1. YScAlN3 (P3m1): DFT-PBEsol unit cell volume 67.43 Å³, number of formula units Z 1
2. Mo-Pt compound MoPt2 (No. 71): DFT-PBEsol unit cell volume 89.18 Å³, number of atoms in the cell 6, volume per atom 14.86 Å³
3. In3Ga2AlP6 (P3m1): DFT-PBE unit cell volume (Z = 1) 288.0 Å³
4. calcite-type VBO3 (No. 167): SCAN unit cell volume (hexagonal axes, 30 atoms) 267.6 Å³
5. sinoite (Si2N2O): MACE-MPA-0 (machine-learned potential) unit cell volume 243.9 Å³, number of atoms in the cell 20, volume per atom 12.20 Å³
6. B1 YbAs: rVV10 unit cell volume (Z = 4) 198.1 Å³, volume per atom 24.76 Å³
7. cesium cadmium arsenide (Cs4CdAs2) (No. 166): DFT (r2SCAN) unit cell volume (hexagonal axes) 1019 Å³, number of formula units Z 3, volume per atom 48.52 Å³
8. C8H28F6N2O4V2 (P-1): r2SCAN+D3(BJ) unit cell volume (50 atoms) 426.7 Å³
9. Ti-Nb-Co compound TiNbCo16 (No. 12): DFT (r2SCAN) (remark: doubtful) unit cell volume (Z = 2) 409.2 Å³, volume per atom 11.37 Å³
10. Pt8B3C (No. 123): OFR2 unit cell volume (12 atoms) 154.5 Å³
11. La-Zn-Ag-Pb compound La10ZnAgPb6 (No. 162): SevenNet-0 (machine-learned potential) unit cell volume 586.7 Å³, number of formula units Z 1
12. thallium copper protactinium sulfide (TlCuPaS4) (No. 11): DFT (r2SCAN) unit cell volume (Z = 2) 317.7 Å³, volume per atom 22.69 Å³